DFT results

Task: estimate the r2SCAN+rVV10 result for the (100) face of monoclinic neodymium(III) carbodiimide (space group C2/m) (remark: 4f levels left out).
Answer: surface ionization energy 5.47 eV

Task: estimate the r²SCAN result for V2ReRu (space group P4/mmm).
Answer: interband ε2 (0.5 eV) 40, interband ε2 (0.75 eV) 57, interband ε2 (1 eV) 44, interband ε2 (1.25 eV) 37, interband ε2 (1.5 eV) 46 and interband ε2 (2 eV) 33